DFT results

When ZrRu2Si2 (space group I4/mmm) is calculated with PBEsol+DMFT, the electronic heat capacity coefficient γ is 4.250 mJ/(mol K²).
We ran r2SCAN on Ir3 Sc2 Zr1 (space group Cmmm) and found that its energy above hull is 27 meV/atom, its cohesive energy is 6.90 eV/atom, its states at Fermi level is 0.34 per eV per atom, its unenhanced Sommerfeld coefficient is 4.80 mJ/(mol K²), its density is 12.3 g/cm³ and its formation energy with spin-orbit coupling is -1.028 eV/atom.
When Ag1 Cl6 Rb1 Rh1 (space group P312) is calculated with r2SCAN+rVV10, the energy above hull is 95 meV/atom, the cohesive energy is 3.05 eV/atom, the states at Fermi level is 1.04 per eV per atom, the unenhanced Sommerfeld coefficient is 22.05 mJ/(mol K²) and the density is 3.28 g/cm³.
When H4 Sr1 Ti1 (space group R-3m) is calculated with PBEsol+DMFT, the electronic heat capacity coefficient γ is 8.616 mJ/(mol K²).
When Be4 Cd1 S5 (space group I-4m2) is calculated with PBEsol, the lowest optical phonon at the zone centre (negative if imaginary) is 63.78 cm⁻¹, the mean electronic relative permittivity is 5.677, the mean linear thermal expansion coefficient at 300 K is 5.313 10⁻⁶/K, the mean Grüneisen parameter at 300 K is 0.698, the heat capacity at constant pressure at 300 K is 193.9 J/(mol K) and the entropy at 298.15 K is 201.8 J/(mol K).
When Co1 Ir1 Zr2 (space group R-3m) is calculated with PBEsol+DMFT, the electronic heat capacity coefficient γ is 17.508 mJ/(mol K²).
When Au1 La2 Ni1 Zn1 (space group P2_1/m) is calculated with r2SCAN, the energy above hull is 25 meV/atom, the cohesive energy is 4.03 eV/atom, the states at Fermi level is 0.87 per eV per atom, the unenhanced Sommerfeld coefficient is 10.25 mJ/(mol K²), the density is 8.65 g/cm³ and the formation energy with spin-orbit coupling is -0.564 eV/atom.
We ran r2SCAN on Pb3 Th1 (space group Pm-3m) and found that its vibrational entropy (50 K) is 60.0 J/(mol K), its vibrational entropy (100 K) is 118.8 J/(mol K), its vibrational entropy (200 K) is 184.8 J/(mol K), its vibrational entropy (298 K) is 224.4 J/(mol K), its vibrational entropy (600 K) is 293.6 J/(mol K) and its vibrational entropy (1000 K) is 344.4 J/(mol K).
When Pt1 Ru2 Y3 (space group P4/mmm) is calculated with r2SCAN, the energy above hull is 4 meV/atom, the cohesive energy is 5.78 eV/atom, the states at Fermi level is 0.37 per eV per atom, the unenhanced Sommerfeld coefficient is 5.22 mJ/(mol K²), the density is 9.19 g/cm³ and the formation energy with spin-orbit coupling is -0.657 eV/atom.
When Ir6 Nb1 Zr1 (space group P4/mmm) is calculated with r2SCAN, the energy above hull is 0.0 meV/atom, the cohesive energy is 7.61 eV/atom, the states at Fermi level is 0.47 per eV per atom, the unenhanced Sommerfeld coefficient is 8.96 mJ/(mol K²), the density is 18.34 g/cm³ and the formation energy with spin-orbit coupling is -0.745 eV/atom.
When HfTeS (space group C2/m) is calculated with r2SCAN+rVV10, the energy above hull is 36 meV/atom, the cohesive energy is 5.45 eV/atom, the states at Fermi level is 0.09 per eV per atom, the unenhanced Sommerfeld coefficient is 0.66 mJ/(mol K²), the density is 6.69 g/cm³ and the formation energy with spin-orbit coupling is -1.354 eV/atom.
We ran r2SCAN on Sc8 Sn2 Te1 (space group C2/m) and found that its energy above hull is 111 meV/atom, its cohesive energy is 4.24 eV/atom, its states at Fermi level is 0.64 per eV per atom, its unenhanced Sommerfeld coefficient is 16.5 mJ/(mol K²), its density is 4.62 g/cm³ and its formation energy with spin-orbit coupling is -0.512 eV/atom.